Calculated properties

CsKNO8Cl [I-4m2, no. 119] / LDA / cell volume (Z = 2): 356.8 Å³ / volume per atom: 14.87 Å³
TiMnFe4 [F-43m] / r²SCAN / cell volume (Z = 4): 309.1 Å³
CsCl-type ruthenium monosilicide / GGA-PBEsol / cell volume: 24.76 Å³ / number of atoms in the cell: 2
In2GaP2As [I-4m2, no. 119] / PBE+D3 / cell volume: 301.6 Å³ / number of atoms in the cell: 12
ordered In0.8Al0.2P [I-4, no. 82] / GGA-PBE / cell volume (20 atoms): 503.8 Å³
BaCaPt2Sn2 [P-3m1, no. 164] / r²SCAN / cell volume: 154.9 Å³ / number of formula units Z: 1
TlHF3 [C2/c, no. 15] / r²SCAN / cell volume: 528.4 Å³ / number of formula units Z: 8
Ru5Ni [P4/mmm, no. 123] / r²SCAN / cell volume: 78.54 Å³ / number of atoms in the cell: 6 / volume per atom: 13.09 Å³
HfTi7MnB18 [R3m] / r²SCAN / cell volume (hexagonal axes): 702.3 Å³ / number of atoms in the cell: 81
LiPdGa2 [Fm-3m, no. 225] / GGA-PBEsol / cell volume: 225.1 Å³ / number of atoms in the cell: 16
chromium disilicide [I4/mmm, no. 139] / MACE-MPA-0 (machine-learned potential) / cell volume (6 atoms): 71.07 Å³
Tl3CeRh2S6 [C2/m, no. 12] / r²SCAN / cell volume: 536.4 Å³ / number of atoms in the cell: 24 / volume per atom: 22.35 Å³
AgCu7In8Te16 [I-4, no. 82] / r²SCANh / cell volume (Z = 2): 1960 Å³ / volume per atom: 30.63 Å³
SrAuGa2Sn [Imm2, no. 44] / GGA-PBEsol / cell volume: 226.8 Å³ / number of formula units Z: 2
cubic sodium bismuthide / optB88-vdW / cell volume (Z = 4): 440.7 Å³ / volume per atom: 27.54 Å³
TiNiGeSi [Pmn21] / MACE-MPA-0 (machine-learned potential) / cell volume: 109.2 Å³ / number of atoms in the cell: 8
dicyanogen [Pbca, no. 61] / HSE06+D3 / cell volume: 278.7 Å³ / number of formula units Z: 4
In4As3Bi [Amm2, no. 38] / vdW-DF-cx / cell volume: 502.6 Å³ / number of atoms in the cell: 16
TaCo2B4 [Immm, no. 71] / GGA-PBEsol / cell volume: 115.9 Å³ / number of atoms in the cell: 14
ordered Mg0.2Hg0.8Se0.2Te0.8 [Imm2, no. 44] / r²SCAN+SOC / cell volume: 668.1 Å³ / number of atoms in the cell: 20 / volume per atom: 33.41 Å³
PdPtSe2 [Pmmm, no. 47] / r²SCAN+rVV10 / cell volume (Z = 1): 85.80 Å³ / volume per atom: 21.45 Å³
CsSiTe3 [Cc] / r²SCAN+rVV10 / cell volume: 1524 Å³ / number of formula units Z: 8
Ca6Au2P [P2_1/c, no. 14] / r²SCAN / cell volume (18 atoms): 563.8 Å³
Co2Ni3In [R3m] / r²SCAN / cell volume (hexagonal axes): 225.2 Å³ / number of atoms in the cell: 18